At the PBEsol+DMFT level, orthorhombic Ir2RhZn (Pmm2, no. 25) shows a Sommerfeld coefficient of 8.608 mJ/(mol K²).

At the PBEsol+DMFT level, tetragonal DyRh2Si2 (I4/mmm, no. 139) shows a Sommerfeld coefficient of 5.810 mJ/(mol K²).

According to PBEsol+DMFT, cubic VFeCoSn (F-43m, no. 216) has a Sommerfeld coefficient of 53.20 mJ/(mol K²).

According to PBEsol+DMFT, rhombohedral LaNi2Si (R-3m, no. 166) has a Sommerfeld coefficient of 6.844 mJ/(mol K²).

At the PBEsol+DMFT level, orthorhombic RuCoCu4Au3 (Imm2, no. 44) shows a Sommerfeld coefficient of 144.27 mJ/(mol K²).

At the PBEsol+DMFT level, the (101) surface of YV2Al4 (I4/mmm) (8.2 Å film) shows a Sommerfeld coefficient of 27.251 mJ/(mol K²).

According to PBEsol+DMFT, tetragonal Ti3Co4Al (P4/mmm, no. 123) has a Sommerfeld coefficient of 38.152 mJ/(mol K²).

At the PBEsol+DMFT level, a (100)-oriented tetragonal CaCo2As2 surface (P4/nmm, no. 129) (thickness t = 6.1 Å) shows a Sommerfeld coefficient of 16.540 mJ/(mol K²).

At the PBEsol+DMFT level, CrB-type NiB shows a Sommerfeld coefficient of 1.442 mJ/(mol K²).

At the PBEsol+DMFT level, W6PtRh (P4/mmm) shows a Sommerfeld coefficient of 17.760 mJ/(mol K²).

At the PBEsol+DMFT level, ZrTiSe2Te2 (P3m1) (at 3 GPa) shows a Sommerfeld coefficient of 4.932 mJ/(mol K²).

According to PBEsol+DMFT, B2 VRu (Pm-3m, no. 221) has a Sommerfeld coefficient of 10.072 mJ/(mol K²).

According to PBEsol+DMFT, SrCaIr2Fe2Ge4 (C222) (remark: doubtful: the result may owe much to the strain of another method's geometry) has a Sommerfeld coefficient of 48.65 mJ/(mol K²).

According to PBEsol+DMFT, monoclinic CoPdAu2Sn4 (C2/m, no. 12) (biaxial ε∥ = -2.4%, (100) plane) has a Sommerfeld coefficient of 12.832 mJ/(mol K²).

At the PBEsol+DMFT level, cubic LiPd2Sb (Fm-3m, no. 225) (using the YPd2Sb cell parameters) shows a Sommerfeld coefficient of 4.268 mJ/(mol K²).

At the PBEsol+DMFT level, trigonal Mo3S2Te4 (P3m1, no. 156) shows a Sommerfeld coefficient of 7.686 mJ/(mol K²).

According to PBEsol+DMFT, the (001) surface of Ir2Co (I4/mmm) (10.9 Å film) has a Sommerfeld coefficient of 16.137 mJ/(mol K²).

According to PBEsol+DMFT, trigonal ScTiN (P3m1, no. 156) has a Sommerfeld coefficient of 5.880 mJ/(mol K²).

At the PBEsol+DMFT level, CoInAl4 (Pm) shows a Sommerfeld coefficient of 6.690 mJ/(mol K²).

According to PBEsol+DMFT, tetragonal Mg2YFe2 (I4/mmm, no. 139) has a Sommerfeld coefficient of 130.15 mJ/(mol K²).

At the PBEsol+DMFT level, hexagonal Ru2Co (P6_3/mmc, no. 194) shows a Sommerfeld coefficient of 22.623 mJ/(mol K²).

At the PBEsol+DMFT level, TaRu5 (P-62m) shows a Sommerfeld coefficient of 18.414 mJ/(mol K²).

At the PBEsol+DMFT level, tetragonal RuCoSi (P4/nmm, no. 129) (biaxial ε∥ = +3%, (001) plane) shows a Sommerfeld coefficient of 14.814 mJ/(mol K²).

According to PBEsol+DMFT, Hf2FeIn (P4/mmm) has a Sommerfeld coefficient of 11.248 mJ/(mol K²).